First-principles data

Q: What does DFT-r2SCAN give for Y3Co7Ni2 (R-3m)?
A: The plasma frequency is 3.20 eV, the Fermi-surface rms average of vF is 2.61 ×10⁵ m/s, the interconnect figure of merit ρλ is 15.0 ×10⁻¹⁶ Ω m², the ħω_p,min is 3.07 eV, the maximum Drude plasma frequency is 3.46 eV and the resistivity–mean free path product along the best axis is 13.7 ×10⁻¹⁶ Ω m².

Q: What does DFT-r2SCAN give for SnIn₃Pd₄Sr₂ (P4̄m2)?
A: The plasma frequency is 4.58 eV, the Fermi-surface rms average of vF is 6.54 ×10⁵ m/s, the interconnect figure of merit ρλ is 15.9 ×10⁻¹⁶ Ω m², the ħω_p,min is 3.28 eV, the maximum Drude plasma frequency is 5.10 eV and the resistivity–mean free path product along the best axis is 12.9 ×10⁻¹⁶ Ω m².

Q: What does DFT-r2SCAN give for Au₆BaSb₂ (P4/mmm)?
A: The plasma frequency is 4.56 eV, the Fermi-surface rms average of vF is 8.52 ×10⁵ m/s, the interconnect figure of merit ρλ is 21.2 ×10⁻¹⁶ Ω m², the ħω_p,min is 4.11 eV, the maximum Drude plasma frequency is 4.77 eV and the resistivity–mean free path product along the best axis is 19.8 ×10⁻¹⁶ Ω m².

Task: estimate the DFT-r2SCAN result for Zn₄IrRh₃ (P4/mmm).
Answer: plasma frequency 7.03 eV, Fermi-surface rms average of vF 7.10 ×10⁵ m/s, interconnect figure of merit ρλ 7.63 ×10⁻¹⁶ Ω m², ħω_p,min 6.31 eV, maximum Drude plasma frequency 7.36 eV and resistivity–mean free path product along the best axis 6.79 ×10⁻¹⁶ Ω m²

Q: What does DFT-r2SCAN give for Ni₂TiZr₂ (P4/mbm)?
A: The plasma frequency is 2.27 eV, the Fermi-surface rms average of vF is 1.75 ×10⁵ m/s, the interconnect figure of merit ρλ is 18.6 ×10⁻¹⁶ Ω m², the ħω_p,min is 1.68 eV, the maximum Drude plasma frequency is 3.13 eV and the resistivity–mean free path product along the best axis is 10.3 ×10⁻¹⁶ Ω m².

Task: estimate the DFT-r2SCAN result for Ca3Ir2As4 (C2/m).
Answer: plasma frequency 2.84 eV, Fermi-surface rms average of vF 4.08 ×10⁵ m/s, interconnect figure of merit ρλ 26.3 ×10⁻¹⁶ Ω m², ħω_p,min 1.31 eV, maximum Drude plasma frequency 3.63 eV and resistivity–mean free path product along the best axis 16.7 ×10⁻¹⁶ Ω m²

Task: estimate the DFT-r2SCAN result for Ir₄HfLa₂Si₃ (P4̄m2).
Answer: plasma frequency 3.19 eV, Fermi-surface rms average of vF 4.41 ×10⁵ m/s, interconnect figure of merit ρλ 22.0 ×10⁻¹⁶ Ω m², ħω_p,min 2.41 eV, maximum Drude plasma frequency 3.52 eV and resistivity–mean free path product along the best axis 17.9 ×10⁻¹⁶ Ω m²

Task: estimate the DFT-r2SCAN result for Rb (Im-3m).
Answer: plasma frequency 3.82 eV, Fermi-surface rms average of vF 7.89 ×10⁵ m/s and interconnect figure of merit ρλ 26.4 ×10⁻¹⁶ Ω m²
In the lab, it shows a plasma energy of 3.65 eV (from optical plasma edge, core polarisation neglected).

Q: What does DFT-r2SCAN give for In₂Pd₇Ca₃ (R3̄m)?
A: The plasma frequency is 3.38 eV, the Fermi-surface rms average of vF is 4.67 ×10⁵ m/s, the interconnect figure of merit ρλ is 21.2 ×10⁻¹⁶ Ω m², the ħω_p,min is 2.99 eV, the maximum Drude plasma frequency is 4.05 eV and the resistivity–mean free path product along the best axis is 15.6 ×10⁻¹⁶ Ω m².

Q: What does r²SCAN+rVV10 give for InLa₄SbN (Cmcm)?
A: The plasma frequency is 1.83 eV, the Fermi-surface rms average of vF is 2.33 ×10⁵ m/s, the interconnect figure of merit ρλ is 37.4 ×10⁻¹⁶ Ω m², the ħω_p,min is 1.59 eV, the maximum Drude plasma frequency is 1.99 eV and the resistivity–mean free path product along the best axis is 30.5 ×10⁻¹⁶ Ω m².

Q: What does DFT-r2SCAN give for La2Ni3Si (P63/mmc)?
A: The plasma frequency is 2.16 eV, the Fermi-surface rms average of vF is 2.19 ×10⁵ m/s, the interconnect figure of merit ρλ is 26.7 ×10⁻¹⁶ Ω m², the ħω_p,min is 1.98 eV, the maximum Drude plasma frequency is 2.47 eV and the resistivity–mean free path product along the best axis is 21.0 ×10⁻¹⁶ Ω m².

Task: estimate the DFT-r2SCAN result for AlIr₂Mg (P4/mmm).
Answer: plasma frequency 7.19 eV, Fermi-surface rms average of vF 10.5 ×10⁵ m/s, interconnect figure of merit ρλ 10.3 ×10⁻¹⁶ Ω m², ħω_p,min 7.15 eV, maximum Drude plasma frequency 7.26 eV and resistivity–mean free path product along the best axis 10.2 ×10⁻¹⁶ Ω m²

Q: What does DFT-r2SCAN give for AuNbTi₂ (P4/mmm)?
A: The plasma frequency is 4.54 eV, the Fermi-surface rms average of vF is 3.45 ×10⁵ m/s, the interconnect figure of merit ρλ is 9.32 ×10⁻¹⁶ Ω m², the ħω_p,min is 3.90 eV, the maximum Drude plasma frequency is 5.59 eV and the resistivity–mean free path product along the best axis is 6.81 ×10⁻¹⁶ Ω m².

Q: What does DFT-r2SCAN give for Sr4GaSn (C2/c)?
A: The plasma frequency is 1.94 eV, the Fermi-surface rms average of vF is 4.68 ×10⁵ m/s, the interconnect figure of merit ρλ is 79.3 ×10⁻¹⁶ Ω m², the ħω_p,min is 0.67 eV, the maximum Drude plasma frequency is 3.15 eV and the resistivity–mean free path product along the best axis is 37.1 ×10⁻¹⁶ Ω m².

Task: estimate the DFT-r2SCAN result for Au₄Sr₃Si₄ (Immm).
Answer: plasma frequency 4.01 eV, Fermi-surface rms average of vF 5.65 ×10⁵ m/s, interconnect figure of merit ρλ 18.3 ×10⁻¹⁶ Ω m², ħω_p,min 3.45 eV, maximum Drude plasma frequency 4.64 eV and resistivity–mean free path product along the best axis 14.4 ×10⁻¹⁶ Ω m²

Q: What does DFT-r2SCAN give for CaRuIrP2 (P3221)?
A: The plasma frequency is 1.94 eV, the Fermi-surface rms average of vF is 2.80 ×10⁵ m/s, the interconnect figure of merit ρλ is 38.5 ×10⁻¹⁶ Ω m², the ħω_p,min is 1.41 eV, the maximum Drude plasma frequency is 2.69 eV and the resistivity–mean free path product along the best axis is 21.2 ×10⁻¹⁶ Ω m².